Calculated properties

CaGeSe2 in R-3m was studied in PBEsol, where its maximum zone-centre vibrational frequency of the computational cell equals 228.6 cm⁻¹.
Within r2SCAN+rVV10, PdCs₂H₂ in Pnnm is found to have a me* along b of 0.59 m0, an electron effective mass along the c axis of 0.63 m0 and an electron effective mass me* along the a direction of 0.64 m0.
InRuZr₂ in P4/mmm (cell parameters taken from Zr₂FeIn) was studied in HISS (remark: doubtful: it relaxed to a cell whose proportions differ from the given one's by over 8%), where its lowest zone-center optical phonon frequency (negative if imaginary) equals 94.70 cm⁻¹.
Within r2SCAN, AlAuTi in F4̄3m (T = 300 K) is found to have a heat-carrier mean free path (median) of 150 nm, a median heat-carrier speed of 2.5 km s⁻¹ and a median heat-carrier lifetime of 56 ps.
Within PBEsol, a (101̄0)-oriented SnIn₆Au₂ surface in P3̄m1 (t_film = 8.0 Å) (remark: doubtful) is found to have a density of states within about 0.2 eV of the Fermi energy of 0.399 states/eV per atom.
Within r2SCAN+rVV10, La5Al2Te2 in Cmce is found to have a magnetization M of 0.29 Bohr magnetons per atom.
ordered AgTe₀.₅Se₀.₅ in Cm was studied in r2SCAN+rVV10, where its L* value equals 62, its CIE 1976 a* coordinate equals 1, its CIELAB b* equals -4 and its C* equals 4.
Ti on Ta's site in Sr2InTaO6 in C2/m was studied in r2SCAN with HSE06 band edges (remark: further charges may be stable), where its 0–0 transition energy for electron capture starting from charge state 0 equals 4.56 eV, its E_rel (e⁻ capture at q = 0) equals 1.27 eV, its avg. phonon energy (e⁻ capture at q = 0) equals 52 meV, its lower bound on the HR factor for electron capture at charge 0 equals 24.3, its classical barrier for nonradiative electron capture in the 0 charge state equals 2.13 eV and its luminescence band maximum for radiative capture of an electron by the defect with charge 0 equals 3.29 eV.